| Crystal | Space group | Theory | Remark | net magnetic moment per f.u. [Bohr magnetons] |
|---|---|---|---|---|
| HfNbTiGeO8 | P222 | DFT-r2SCAN | another spin order may be lower | 1.00 |
| orthorhombic Hf$_{2}$VTiN$_{4}$ | Pmm2 | DFT-HSE06 | another spin order may be lower | 1.80 |
| monoclinic SrV$_{3}$S$_{6}$ | C2/m | DFT-r2SCAN | - | 5.0 |
| triclinic Ga$_{17}$Sn$_{6}$SbO$_{40}$ | P1 | r²SCANh | - | 0.00 |
| monoclinic ZnGeSb$_{2}$ | P2$_{1}$/c | r²SCAN+rVV10 | - | 0.00 |
| tetragonal Zn$_{2}$PtO$_{3}$ | P$\bar{4}$m2 | DFT-r2SCAN | - | 0.00 |
| orthorhombic KBa$_{2}$Si | Cmcm | r²SCAN+rVV10 | the magnetic order is undecided | 0.7 |
| hexagonal LuGaS$_{2}$ | P6$_{3}$/mmc | DFT-HSE06 | - | 0.00 |
| trigonal Na$_{2}$CuBN$_{2}$ | P$\bar{3}$m1 | DFT-HSE06 | - | 0.00 |
| tetragonal Li$_{7}$Sc$_{2}$Zn$_{3}$ | P4/mmm | DFT-PBE | - | 0.00 |
| monoclinic Ag$_{3}$Mg$_{2}$SbO$_{6}$ | C2/m | r²SCANh | - | 0.00 |
| orthorhombic RbBC$_{7}$ | Ama2 | r²SCAN+rVV10 | - | 0.00 |